Computed values

Q: What does r2SCAN+rVV10 give for rhombohedral Ba5Br2Ga2In2Sn4 (space group R-3m)?
A: The unit-cell volume (hexagonal axes) is 1518 Å³ and the number of atoms in the cell is 45.

Q: What does r2SCAN+rVV10 give for SrIrGe3 (space group I4mm)?
A: The conventional cell volume (10 atoms) is 200.2 Å³.

Q: What does optB88-vdW give for orthorhombic AlS2Se2W (space group Cmmm)?
A: The volume of the conventional unit cell is 250.6 Å³, the number of formula units Z is 2 and the volume per atom is 20.89 Å³.

Task: estimate the PET-OMat-S (machine-learned potential) result for GaIn6Sb2As5 (space group R3m).
Answer: cell volume (hexagonal axes, 42 atoms) 1293 Å³

Q: What does r2SCAN meta-GGA give for monoclinic H2KO3PS (space group Cm)?
A: The unit cell volume (Z = 2) is 229.8 Å³.

Q: What does DFT (PBEsol) give for orthorhombic titanium nickel silicide TiNi2Si6 (space group Immm)?
A: The unit cell volume is 250.9 Å³ and the number of formula units Z is 2.

Q: What does r2SCAN meta-GGA give for tetragonal yttrium hafnium nitride Y4HfN5 (space group I4/m)?
A: The unit-cell volume (20 atoms) is 277.2 Å³.

Task: estimate the DFT (PBEsol) result for orthorhombic ordered Mg0.4Hg0.6Se0.2Te0.8 (space group Immm).
Answer: unit cell volume 515.6 Å³, number of atoms in the cell 20 and volume per atom 25.78 Å³

Task: estimate the r2SCAN meta-GGA result for orthorhombic calcium lanthanum nickel silicide CaLaNi2Si4 (space group Amm2).
Answer: unit cell volume (Z = 2) 278.1 Å³

Task: estimate the SevenNet-0 (machine-learned potential) result for rhombohedral ordered PbHf0.5Ti0.5O3 (space group R3m).
Answer: unit-cell volume (hexagonal axes, 30 atoms) 409.9 Å³

Q: What does SevenNet-0 (machine-learned potential) give for trigonal calcium magnesium oxide CaMgO2 (space group P3121)?
A: The unit-cell volume (12 atoms) is 171.7 Å³.

Task: estimate the r2SCAN+rVV10 result for orthorhombic lithium ruthenium tungsten oxide LiRuWO6 (space group Pbcn).
Answer: cell volume (36 atoms) 381.2 Å³ and volume per atom 10.59 Å³

Task: estimate the r2SCAN+U result for trigonal manganese iridium oxide Mn2IrO6 (space group P321).
Answer: unit cell volume (27 atoms) 273.5 Å³ and volume per atom 10.13 Å³

Q: What does DFT (PBEsol) give for rutile F2Mn (space group P42/mnm)?
A: The volume of the conventional unit cell is 78.30 Å³, the number of atoms in the cell is 6 and the volume per atom is 13.05 Å³.

Q: What does PET-MAD-S 1.6 (machine-learned potential) give for Y2Ag2MgGa2 (space group C2/m)?
A: The conventional cell volume is 296.7 Å³ and the number of formula units Z is 2.

Q: What does DFT (PBEsol) give for Cs3In3Sb2 (space group R-3m)?
A: The cell volume (hexagonal axes, Z = 3) is 884.6 Å³.

Task: estimate the DFT (PBEsol) result for orthorhombic Al3N2P (space group Cmc21).
Answer: volume of the unit cell (Z = 4) 312.0 Å³

Task: estimate the MACE-MPA-0 (machine-learned potential) result for Hg2Mg3ZnS6 (space group Cm).
Answer: cell volume V (24 atoms) 574.7 Å³

Task: estimate the DFT (PBEsol) result for rhombohedral sodium ruthenium sulfide NaRuS3 (space group R-3).
Answer: unit cell volume (hexagonal axes, 30 atoms) 608.0 Å³ and volume per atom 20.27 Å³

Task: estimate the DFT-LDA result for double perovskite AlNbO6Sr2.
Answer: volume of the unit cell (40 atoms) 455.0 Å³

Q: What does DFT (PBEsol) give for In2GaSb3 (space group P3m1)?
A: The unit cell volume is 195.8 Å³ and the number of atoms in the cell is 6.

Q: What does DFT (PBEsol) give for monoclinic Ag-Sn-Bi compound AgSn2Bi3 (space group Cc)?
A: The cell volume (Z = 4) is 876.3 Å³.

Q: What does r2SCAN meta-GGA give for tetragonal AsCuGeZr (space group P4/nmm)?
A: The unit cell volume (Z = 2) is 133.4 Å³.

Q: What does HSE06+D3(BJ) give for 2H-NbS2?
A: The unit cell volume is 106.0 Å³ and the number of atoms in the cell is 6.